DFT results

Ti6FeGa2 in P-62m, no. 189 was studied in DFT-r2SCAN, where its Ti 3d partial density of states at the Fermi level per eV per Ti atom equals 1.13, its Fe 3d partial density of states at the Fermi level per eV per Fe atom equals 0.58, its Ga 4s partial density of states at the Fermi level per eV per Ga atom equals 0.015 and its Ga 4p partial density of states at the Fermi level per eV per Ga atom equals 0.20.
Ba3SnO (100) (Pm-3m) deposited on Nb3Si2 (100) (P4/mbm) was studied in r²SCAN+rVV10, where its work of separation equals 1.90 J m⁻², its shortest nearest-neighbor distance across the interface equals 2.73 angstrom and its contact potential difference equals -0.401 eV.
Within DFT-r2SCAN, Ag2RuF6 in C2/m is found to have an electric field gradient Vzz at Ag of -4.29 ×10²¹ V/m², an Ag-site field-gradient asymmetry parameter of 0.98, an electric field gradient Vzz at Ru of 20.8 ×10²¹ V/m², a Ru-site field-gradient asymmetry parameter of 0.07, an absolute value of the nuclear quadrupole coupling constant of ruthenium of 232 MHz and a highest pure quadrupole resonance frequency of ruthenium of 69.4 MHz.
Al2B3N5 in R3m, no. 160 (-1.5% equibiaxial strain in (0001)) was studied in DFT-r2SCAN, where its mean atomic volume equals 7.5 Å^3/atom.
Li2Pd5Te in I4/mmm, no. 139 was studied in r²SCAN+DMFT at 600 K with a fixed double counting, where its magnetic-ion PDOS normalized to the total DOS at the poorer DMFT gap edge (0 when the gap is absent or determined by a wide band) equals 0.00 %.
Within r²SCAN+rVV10, C4H20MnN4Te2 in C2/c, no. 15 is found to have a N 2p orbital occupancy per atom of 3.9, a centroid of the occupied N 2p PDOS (E_VBM = 0) of -6.63 eV, a H 1s orbital occupancy per atom of 0.5, a centroid of the occupied H 1s PDOS (E_VBM = 0) of -6.91 eV, a Mn 3d orbital occupancy per atom of 5.2 and a centroid of the occupied Mn 3d PDOS (E_VBM = 0) of -2.58 eV.
trichlorosulfonium hexachloroantimonate (SbSCl9) in R-3m, no. 166 was studied in r²SCAN+rVV10, where its mean Bader atomic volume of antimony equals 12.1 Å³, its mean Bader atomic volume of sulfur equals 13.5 Å³ and its mean Bader atomic volume of chlorine equals 29.2 Å³.
Within DFT-r2SCAN, BaCa6O(PO4)4 in R-3m is found to have an electronic dielectric constant of 2.90, an ionic dielectric constant ε_ion of 8.39, a n of 1.70, an optical anisotropy Δn of 0.000, a normal-incidence reflectivity from ε∞ of 0.068 and an electronic polarizability of 33.7 Å³ per formula unit.
Within DFT-PBEsol, RbNaAuBi in Ama2 (remark: without LO-TO splitting) is found to have a highest Γ-point phonon frequency of 154 cm^-1.
C20H24N2O14Rb2 in P-1, no. 2 was studied in r²SCAN+rVV10, where its single-crystal elastic constant C45 equals 3.0 GPa, its single-crystal elastic constant C46 equals 0.7 GPa and its single-crystal elastic constant C56 equals -1.7 GPa.
TiVPt4 in Pmmm, no. 47 was studied in DFT-PBEsol, where its bulk modulus equals 262 GPa.
Within DFT-r2SCAN, SmCrB4 in Pbam, no. 55 (non-spin-polarized) is found to have a mean atomic volume of 10.1 Å^3/atom.